DFT results

| Compound | Symmetry | Case | Theory | Remark | Result |
|---|---|---|---|---|---|
| LaAl2SiSn | P3m1 | - | DFT (PBEsol) | - | elastic stiffness coefficient c<sub>33</sub> 104.2 GPa; elastic stiffness coefficient c<sub>44</sub> 33.63 GPa; direction-averaged Drude plasma frequency 3.993 eV; ħω_p,ab 4.729 eV; Drude plasma energy ħω_p along the c axis 1.763 eV; bulk resistivity × MFP, directional mean 19.22 10⁻¹⁶ Ω m² |
| lithium arsenide LiAs | P2<sub>1</sub>/c, #14 | neutral interstitial hydrogen, 32 atoms/cell | DFT (PBEsol) | - | calculated maximum bandgap in the neighbourhood of the Fermi energy 0.202 eV; calculated highest occupied to lowest unoccupied eigenvalue gap 0.000 eV |
| cesium neptunium bromide Cs<sub>4</sub>NpBr<sub>7</sub> | C2/m, #12 | - | r2SCAN+rVV10 | - | ΔE<sub>hull</sub> 66 meV per atom; cohesive energy 3.52 eV per atom; calculated density 4.23 g/cc; formation energy per atom including spin-orbit coupling -1.963 eV per atom |
| alphaII-VO(PO<sub>4</sub>) | - | tungsten-on-vanadium substitution, under the most favorable growth conditions for the defect | r2SCAN+rVV10 with HSE06 band edges | further charges may be stable | defect formation energy at the valence band maximum (q = +1) -1.87 eV |
| BaAs<sub>2</sub>F<sub>8</sub> | C2/m, #12 | - | r2SCAN+rVV10 | - | C<sub>46</sub> -8.5 GPa |
| gold iridium telluride AuIrTe<sub>4</sub> | P2/m, #10 | - | r2SCAN+rVV10 | - | shear elastic modulus 33 GPa; modulus of elasticity in tension 79 GPa |
| IrIn2Sn | Cmcm | - | DFT (r2SCAN) | - | plasma energy ħω_p 4.06 eV; Fermi velocity v<sub>F</sub> (rms) 6.36 ×10⁵ m/s; ρλ 20.1 ×10⁻¹⁶ Ω m²; lowest Drude plasma frequency 3.60 eV; maximum plasma energy ħω_p 4.56 eV; ρ × λ (best axis) 17.0 ×10⁻¹⁶ Ω m² |
| titanium tin oxide TiSnO<sub>4</sub> | P-42<sub>1</sub>m, #113 | temperature: 300 | Boltzmann equation in r2SCAN+U | - | κ<sub>l</sub>,avg (300 K, phonon BTE, r2SCAN+U) 10.91 W/(m K); κ<sub>lat</sub> along the lowest-conductivity axis (T = 300 K, BTE, r²SCAN+U) 10.63 W/(m K); κ<sub>L</sub>,max/κ<sub>L</sub>,min at room temperature from the r²SCAN+U phonon BTE 1.08; average frequency-normalised phonon broadening at room temperature from r2SCAN+U Boltzmann transport calculations 2.40 %; proportion of κ<sub>lat</sub> due to intermode phonon tunnelling at room temperature (Boltzmann transport, r²SCAN+U) 5.45 % |
| Nd4Ti3O12 | R-3 | temperature: 300 | hybrid DFT (HSE06) | - | highest principal lattice thermal conductivity at room temperature from the Peierls–Boltzmann equation with the HSE06 hybrid functional 2.02 W/(m K); Tr(κ<sub>L</sub>)/3 of the isotope-pure crystal at room temperature from the phonon Boltzmann equation with HSE06 1.95 W/(m K); relative weight of the four-phonon channel in the scattering of phonons that carry heat, from HSE06-based Boltzmann transport at room temperature 23.5 %; phonon MFP at 50% of cumulative κ<sub>L</sub> at room temperature from the HSE06 Boltzmann transport equation 3.4 nm; HSE06 lattice thermal conductivity in the a direction at room temperature from the phonon BTE 2.02 W/(m K); bb component of the lattice thermal conductivity tensor at room temperature (BTE with HSE06 force constants) 2.02 W/(m K) |
| Y5Au4Ga | P4/mmm | - | DFT (r2SCAN) | metallic, and in good metals electrons carry most of the heat | ratio of bulk to shear moduli (K/G) 2.51; longitudinal sound velocity 3.80 km s⁻¹; transverse acoustic velocity 1.94 km s⁻¹; mean sound velocity v<sub>m</sub> 2.17 km s⁻¹; Debye temperature 227 K; minimum phonon thermal conductivity 0.53 W/(m K) |
| thallium silver beryllium fluoride TlAgBeF<sub>4</sub> | P2<sub>1</sub>/m, #11 | - | DFT (r2SCAN) | - | conduction-band density-of-states effective mass 2.1 m₀; 300 K effective density of conduction-band states N<sub>C</sub> 7.8e+19 per cm³; gap to the next-higher conduction band 2.07 eV; effective mass of holes 6.7 m₀; hole DOS effective mass 13 m₀; hole effective density of states (Nv) at room temperature 1.2e+21 per cm³ |
| praseodymium phosphide PrP<sub>5</sub> | P2<sub>1</sub>/m, #11 | p-type conduction | hybrid DFT (HSE06) | - | 900 K Seebeck coefficient when doped to 1e+18 carriers per cubic centimeter -42 μV K⁻¹; 900 K Seebeck coefficient when doped to 1e+19 carriers per cubic centimeter 330 μV K⁻¹; 900 K Seebeck coefficient when doped to 1e+20 carriers per cubic centimeter 263 μV K⁻¹; 900 K Seebeck coefficient when doped to 1e+21 carriers per cubic centimeter 109 μV K⁻¹ |
| magnesium cadmium tin antimonide MgCdSn<sub>2</sub>Sb<sub>4</sub> | I-4, #82 | - | DFT (r2SCAN) | - | volume 34.9 A^3/atom |
| Ti4PbSiC2 | P-6m2 | - | hybrid DFT (HSE06) | - | calculated bandgap 0.00 eV |
| intermetallic Y<sub>4</sub>Pd<sub>15</sub>In | P4/mmm, #123 | - | DFT (r2SCAN) | - | imaginary part of the interband dielectric function at 3 eV 19; imaginary part of the interband dielectric function at 5 eV 9.3 |
| magnesium manganese iodide MgMn<sub>3</sub>I<sub>8</sub> | R-3m, #166 | - | r2SCAN+U+rVV10 | - | net magnetization 0.00 μB/atom |
| zirconium aluminum carbide ZrAl<sub>5</sub>C<sub>4</sub> | P3m1, #156 | - | hybrid DFT (HSE06) | - | average DOS within approximately ±0.2 eV of the Fermi level 0.250 states/eV per atom |
| intermetallic Sr<sub>8</sub>MgAg<sub>2</sub> | C2/m, #12 | - | DFT (r2SCAN) | - | electric field gradient (EFG) V<sub>zz</sub> at magnesium nuclei -0.91 ×10²¹ V/m²; magnesium electric field gradient (EFG) asymmetry parameter 0.36; magnitude of C<sub>Q</sub>(Mg) 4.37 MHz; highest-frequency Mg NQR line 1.28 MHz; electric field gradient (EFG) V<sub>zz</sub> at silver nuclei -0.74 ×10²¹ V/m²; silver electric field gradient (EFG) asymmetry parameter 0.92 |
| orthorhombic HfSi(110)/tetragonal BaCu<sub>2</sub>O<sub>2</sub>(001), coincidence cell 2 | - | - | r2SCAN+rVV10 | this method failed a lab check: work of separation | W<sub>sep</sub> 2.20 J/m^2 |
| cadmium telluride CdTe | R-3, #148 | - | r2SCAN+rVV10 | - | net magnetization 0.00 μB/atom |
| praseodymium nickel silicide Pr<sub>3</sub>Ni<sub>6</sub>Si<sub>2</sub> | Im-3m, #229 | - | DFT (r2SCAN) | - | density of electronic states at ε<sub>F</sub> 0.42 per eV per atom |
| rutile SnO2 | P42/mnm | Nb on Sn's site next to a vacancy of O | hybrid DFT (HSE06) | - | complex binding energy (positive = bound) for Fermi energy at the valence band edge -0.56 eV; complex binding energy (positive = bound) for Fermi energy at mid-gap -0.56 eV; complex binding energy (positive = bound) for Fermi energy at the conduction band edge -0.23 eV; complex binding energy (positive = bound) for neutral defects -0.23 eV |
| intermetallic YPdAu | I4mm, #107 | - | DFT (r2SCAN) | - | mean atoms-in-molecules (AIM) charge on Y 1.75 e; mean atoms-in-molecules (AIM) charge on Pd -0.79 e; mean atoms-in-molecules (AIM) charge on Au -0.96 e |
| GeCPb6 | Cmm2 | - | hybrid DFT (HSE06) | doubtful | average DOS within approximately ±0.2 eV of the Fermi level 0.266 states/eV per atom |